r²SCAN gives cobalt platinum silicide (CoPt7Si2) (space group I4/mmm, No. 139) a unit cell volume of 302.5 Å³ and a number of formula units Z of 2.
r²SCAN gives lanthanum magnesium antimonide (LaMg2Sb2) (space group P-3m1, No. 164) a unit cell volume of 145.5 Å³ and a number of atoms in the cell of 5.
r²SCAN gives lithium gold oxide (Li3AuO) (space group Pm-3m, No. 221) a volume of the unit cell of 60.45 Å³ and a number of atoms in the cell of 5.
r²SCAN gives CGe5Si6 (space group C2, No. 5) a cell volume V of 455.3 Å³ and a number of atoms in the cell of 24.
MACE-MPA-0 (machine-learned potential) predicts that lead titanium tin oxide (Pb2TiSnO6) (space group P4/mmm, No. 123) has a conventional cell volume of 132.4 Å³ and a number of formula units Z of 1.
GGA-PBE gives magnesium manganese telluride (MgMnTe2) (space group P-4m2, No. 115) a unit cell volume of 130.6 Å³, a number of formula units Z of 1 and a volume per atom of 32.65 Å³.
r²SCAN predicts that sodium silver calcium fluoride (NaAgCaF4) (space group Imma, No. 74) has a unit cell volume (Z = 4) of 443.8 Å³.
HSEsol predicts that CsCaBi (space group Pnma) has a unit cell volume of 485.5 Å³, a number of formula units Z of 4 and a volume per atom of 40.46 Å³.
r²SCAN predicts that Bi2Cd3O6 (space group P-1) has a unit-cell volume of 179.7 Å³ and a number of formula units Z of 1.
r²SCAN predicts that sodium beryllium nitride (NaBe2N2) (space group I4/mcm, No. 140) has a cell volume V (20 atoms) of 209.4 Å³ and a volume per atom of 10.47 Å³.
HSEsol gives yttrium scandium indium carbide (YSc2InC) (space group P4/mmm, No. 123) a volume of the conventional unit cell of 99.49 Å³ and a number of atoms in the cell of 5.
r²SCAN gives manganese iron sulfide (MnFe2S4) (space group Fd-3m, No. 227) a cell volume of 1024 Å³, a number of formula units Z of 8 and a volume per atom of 18.29 Å³.
GGA-PBE gives GdBi2O4Cl (space group P4/mmm) a conventional cell volume (8 atoms) of 140.5 Å³.
r²SCAN predicts that titanium niobium antimonide (TiNbSb) (space group I4/mmm, No. 139) has a cell volume V of 234.3 Å³ and a number of formula units Z of 4.
rev-vdW-DF2 predicts that AsGe2NbTe5 (space group P3m1, No. 156) has a unit cell volume (Z = 1) of 241.5 Å³ and a volume per atom of 26.84 Å³.
GGA-PBEsol gives the Pt-Al compound Pt2Al3 (space group P-3m1, No. 164) a volume of the unit cell of 79.70 Å³, a number of atoms in the cell of 5 and a volume per atom of 15.94 Å³.
GGA-PBEsol predicts that the Ni-Pd-Hg compound NiPdHg2 (space group P4/mmm, No. 123) has a cell volume of 64.41 Å³ and a number of atoms in the cell of 4.
GGA-PBE gives tantalum cobalt nickel silicide (TaCoNiSi2) (space group I-4m2, No. 119) a unit cell volume of 128.1 Å³ and a number of formula units Z of 2.
SevenNet-0 (machine-learned potential) gives Nb3V3Ga2 (space group R32) a cell volume V (hexagonal axes, Z = 3) of 375.8 Å³ and a volume per atom of 15.66 Å³.
GGA-PBEsol predicts that SrZnInAl2 (space group Imm2) has a unit cell volume (Z = 2) of 220.0 Å³.
PET-MAD-S 1.6 (machine-learned potential) gives InGa3Sb4 (space group P-4m2) a unit cell volume of 243.2 Å³ and a number of formula units Z of 1.
LDA gives TaNbW2S4Se4 (space group P-6m2) a conventional cell volume of 227.1 Å³ and a number of formula units Z of 1.
r²SCAN gives hafnium titanium carbide (HfTi5C5) (space group C2/m, No. 12) a volume of the conventional unit cell of 254.5 Å³ and a number of formula units Z of 2.
LAK predicts that Hg2SeTe2Zn (space group I-4m2, No. 119) has a unit cell volume of 397.5 Å³ and a number of formula units Z of 2.